Simulation summary

Al3Co4Ti2 (P-3m1); GGA-PBEsol; C13 86.44 GPa; C33 339.9 GPa; C44 46.82 GPa; largest local spin magnetic moment μ_spin 0.461 μ_B; Poisson's ratio (Hill) 0.364; polycrystalline longitudinal sound velocity 6.324 km/s
GaTi5 (Cmmm), [001] axis strained uniaxially by +2%; SevenNet-0 (machine-learned potential) (remark: doubtful: it relaxed to a cell whose proportions differ from the given one's by over 8%); lowest zone-center optical phonon frequency (negative if imaginary) 81.52 cm⁻¹
Fm-3m LiF(100) on Pna21 BiInO3(100); r2SCAN+rVV10 with HSE06 band edges; valence band step from the substrate to the film -2.56 eV; conduction band step from the substrate to the film 5.45 eV
Hf5MnZn4 (P4/mmm); r²SCAN; resistivity temperature coefficient α at room temperature 0.36 % per K; electrical resistivity at 77 K 5.5 uOhm cm; 8 nm wire resistivity at room temperature along the best of three axes 49 uOhm cm; electronic mean free path λ at room temperature weighted by contribution to the current 9.8 nm; Drude momentum relaxation time at room temperature 23 fs; electronic heat conductivity λe at room temperature by the Wiedemann–Franz–Lorenz law 23 W/mK
NOBrF4 (I4cm); r2SCAN+rVV10; volume per atom 14.3 Å³ per atom
Zn3Mg4 (P6/mmm); r²SCAN; volume per atom 18.3 Å³ per atom
InNi5Ca (R-3m); r²SCAN; number of 3d electrons per nickel atom in filled states 8.9; normalized first moment of the occupied Ni 3d projected density of states about EF -1.83 eV; number of 5s electrons per indium atom in filled states 1.4; normalized first moment of the occupied In 5s projected density of states about EF -6.30 eV; number of 5p electrons per indium atom in filled states 2.6; normalized first moment of the occupied In 5p projected density of states about EF -3.22 eV
tetragonal double perovskite GaSr2SbO6, (001) surface plane, outermost layer GaSbO4, subsurface Sr2O2, from the bulk band edges; HSE; surface IP 6.97 eV
CoRhFeSi (F-43m), [001] axis strained uniaxially by +2%; GGA-PBEsol; volume per atom 11.7 Å³ per atom
K2TlAlO4 (I-4); r²SCAN; mean Bader effective charge QB of K 0.84 e; mean Bader effective charge QB of Tl 1.46 e; mean Bader effective charge QB of Al 2.54 e; mean Bader effective charge QB of O -1.42 e
Zn0.625Mg0.375Se0.3125Te0.6875/CdSe on Zn0.875Cd0.125Te(001); HSE06 + SOC; conduction band step from the first layer to the second layer -1.114 eV; valence band step from the second layer to the first layer 0.450 eV; calculated energy gap of the first layer 2.033 eV; calculated energy gap of the second layer 1.369 eV
ThCaRb2Se4 (P2/m); r2SCAN+rVV10; shear modulus 21.7 GPa; elastic modulus 54.3 GPa; negative ratio of transverse to axial strain 0.25; ρ_calc 4.92 g/cm^3; inverse volume compressibility 36.6 GPa; universal anisotropic index 0.66
AlLiSi (F-43m), n-type conduction; r2SCAN + SOC (remark: The undoped crystal's own electrons and holes change the coefficient by 10 μV/K or more up to 10¹⁹ per cm³ at 600 K and up to 10²⁰ at 900 K, and the second set's often at heavier doping and lower temperature too. Those values, of which some even have their sign reversed, hang on the gap, and on giving electrons and holes the same relaxation time. r2SCAN usually makes a gap too narrow. HSE06 gives these bands a gap of 0.47 eV); thermopower at 900 K for a doping level of 1e+18 cm⁻³ 29 μV K⁻¹; thermopower at 900 K for a doping level of 1e+19 cm⁻³ -64 μV K⁻¹; thermopower at 900 K for a doping level of 1e+20 cm⁻³ -189 μV K⁻¹; thermopower at 900 K for a doping level of 1e+21 cm⁻³ -82 μV K⁻¹
HgCu2SiSe4 (I-42m), temperature: 300; Boltzmann equation in PET-MAD, on a structure that the potential relaxed and DFT didn't; mean lattice thermal conductivity κL at room temperature (BTE, machine learning potential) 1.40 W/mK; phonon thermal conductivity in the direction of highest conductivity at room temperature from Boltzmann transport calculations with an ML potential 1.48 W/mK; lattice thermal conductivity along the least conductive direction at room temperature (BTE, machine-learned potential) 1.24 W/mK; ratio of κL along the most conductive direction to that along the least conductive at room temperature (Boltzmann transport, ML interatomic potential) 1.19; orientation-averaged phonon thermal conductivity at room temperature excluding phonon-isotope scattering (BTE with MLIP force constants) 1.41 W/mK; average fractional linewidth Γ/ω at room temperature from the phonon BTE with an ML potential 4.10 %
WOF4 (tungsten oxytetrafluoride) (I4); r2SCAN+rVV10 shifted to the HSE06 gap; refractive index n (λ → ∞) 1.74; clamped-ion dielectric permittivity ε(∞) 3.01; n(589 nm) 1.76; optical anisotropy Δn in the long-wavelength limit 0.139; optical birefringence at 589 nm 0.150; Vd 42
MoWV3 (C2/m); r²SCAN; bulk elastic modulus 232 GPa